Simulation summary

MACE-MPA-0 (machine-learned potential) gives Sr2Cu3S4O in Imm2 a conventional cell volume (20 atoms) of 384.6 Å³.

LDA predicts that intermetallic Ag2GaSn in P4/mmm has a conventional cell volume (Z = 1) of 72.73 Å³ and a volume per atom of 18.18 Å³.

HISS predicts that Ga6Sb3SeS2 in C2/m has a conventional cell volume (Z = 2) of 503.0 Å³.

PBE+D3(BJ) predicts that Sn in Fm-3m has a conventional cell volume of 107.2 Å³ and a number of atoms in the cell of 4.

SevenNet-0 (machine-learned potential) predicts that intermetallic Co2AgCu2 in R-3m has a conventional cell volume (hexagonal axes) of 193.5 Å³ and a number of formula units Z of 3.

r²SCAN+SOC gives intermetallic Sc2HfZn6 in P6/mmm a conventional cell volume of 151.4 Å³, a number of formula units Z of 1 and a volume per atom of 16.83 Å³.

LDA gives AlBN2 in P-3m1 a conventional cell volume of 94.56 Å³ and a number of atoms in the cell of 8.

r2SCAN predicts that Zr2Ti2Zn2GaSi in C222 has a conventional cell volume (16 atoms) of 265.5 Å³ and a volume per atom of 16.60 Å³.

optPBE-vdW predicts that KNaLiLaI6 in R3 has a conventional cell volume (hexagonal axes, 30 atoms) of 1254 Å³.

r²SCAN+rVV10 gives chalcopyrite LiGaTe2 in I-42d a conventional cell volume of 473.6 Å³, a number of atoms in the cell of 16 and a volume per atom of 29.60 Å³.

r2SCAN gives intermetallic MgPdNiIn in F-43m a conventional cell volume (16 atoms) of 249.2 Å³.

r2SCAN predicts that D022 HfAl3 has a conventional cell volume of 136.2 Å³, a number of atoms in the cell of 8 and a volume per atom of 17.02 Å³.

PBEsol predicts that zinc blende TaN has a conventional cell volume (8 atoms) of 105.0 Å³.

r2SCAN predicts that NaCa3Be2Si2S2 in R-3m has a conventional cell volume (hexagonal axes, 30 atoms) of 622.2 Å³.

r2SCAN predicts that Au2Al2SSe3 in C2 has a conventional cell volume of 378.2 Å³ and a number of atoms in the cell of 16.

PBEsol gives NbWMoC3 in P3m1 a conventional cell volume of 63.23 Å³ and a number of formula units Z of 1.

r2SCAN predicts that intermetallic PdAgZn6 in P-6m2 has a conventional cell volume (8 atoms) of 114.4 Å³.

r2SCAN gives L10 NiFe in P4/mmm a conventional cell volume (Z = 1) of 22.32 Å³.

r2SCAN gives lanthanum copper arsenide (LaCuAs2) in P4/nmm a conventional cell volume (8 atoms) of 167.0 Å³ and a volume per atom of 20.88 Å³.

PBE gives K2Ni(CO3)2 in C2/m a conventional cell volume (Z = 2) of 349.4 Å³.

LDA gives γ-MoC a conventional cell volume (Z = 1) of 20.06 Å³.

r²SCAN+rVV10 gives SbO2F in C2/m a conventional cell volume (16 atoms) of 202.2 Å³.

r2SCAN predicts that bismuth tin sulfide (Bi2SnS4) in Pnma has a conventional cell volume (Z = 4) of 730.0 Å³.

r2SCAN gives Tl2CuGeCl6 in Fm-3m a conventional cell volume of 970.4 Å³ and a number of atoms in the cell of 40.

vdW-DF-cx gives LiVOsSi in F-43m a conventional cell volume (Z = 4) of 200.9 Å³.

r2SCAN gives intermetallic La2AuAg3 in Pmm2 a conventional cell volume (Z = 1) of 148.1 Å³.

PBE predicts that wurtzite GaN has a conventional cell volume of 47.06 Å³, a number of atoms in the cell of 4 and a volume per atom of 11.76 Å³.

r2SCAN gives lead germanide (PbGe5) in Cm a conventional cell volume of 309.0 Å³ and a number of formula units Z of 2.

PBEsol predicts that strontium manganese oxide (Sr3MnO) in Pm-3m has a conventional cell volume of 135.8 Å³ and a number of formula units Z of 1.

SevenNet-0 (machine-learned potential) predicts that Pb2NbTaO6 in P4/mmm has a conventional cell volume of 137.7 Å³ and a number of formula units Z of 1.

GFN1-xTB (tight binding) gives SnGeSi4N8 in Pm a conventional cell volume of 164.1 Å³ and a number of formula units Z of 1.

PBEsol predicts that CaYScTe2Se2 in P2/m has a conventional cell volume (Z = 1) of 199.6 Å³.